Computed values

| crystal | symmetry | case | method | remark | result |
|---|---|---|---|---|---|
| Au3NbTe4 | P-43m | (100) surface, against: TiO2 | HSE06, as a correction to r2SCAN+rVV10 | - | E_vac − E_VBM (HSE06) 4.68 eV; depth of the HSE06 conduction band minimum below the vacuum level 3.10 eV |
| O11V2W2 | P-1 | (10-1) surface plane | HSE06, as a correction to r2SCAN+rVV10 | a learned potential puts a cut that couldn't be used 0.18 J/m² lower | E_vac − E_VBM (HSE06) 8.97 eV; depth of the HSE06 conduction band minimum below the vacuum level 6.57 eV |
| Al2P4Sr3 | C2/c | (101) surface plane | HSE06, as a correction to r2SCAN+rVV10 | - | E_vac − E_VBM (HSE06) 4.04 eV; HSE06 electron affinity of the most stable surface 2.09 eV |